With r²SCAN+rVV10, we obtain for KSrAsCl6 [P312] an occupied Cl 3p band center relative to the valence band maximum of -1.77 eV.
With r²SCAN+rVV10, we obtain for MnSn2SbSe5 [Cmc2_1] an occupied Sb 5s band center relative to the valence band maximum of -8.56 eV, an antimony 5p occupation number per atom of 2.5, a selenium 4p occupation number per atom of 4.5 and an occupied Se 4p band center relative to the valence band maximum of -2.86 eV.
Calculations on HgGa2SeS3 [P1] with r²SCAN yield an occupied Se 4p band center relative to the valence band maximum of -1.95 eV, a sulfur 3p occupation number per atom of 4.7 and an occupied S 3p band center relative to the valence band maximum of -2.29 eV.
Calculations on K2Pu2SnS6 [C2/m] with r²SCAN+rVV10 yield an occupied Sn 5s band center relative to the valence band maximum of -8.41 eV, a tin 5p occupation number per atom of 1.9, a sulfur 3p occupation number per atom of 4.7 and an occupied S 3p band center relative to the valence band maximum of -2.86 eV.
With r²SCAN+rVV10, we obtain for Hg2Tl6SeS2 [C2/m] an occupied Se 4p band center relative to the valence band maximum of -2.43 eV, a sulfur 3p occupation number per atom of 4.6 and an occupied S 3p band center relative to the valence band maximum of -2.63 eV.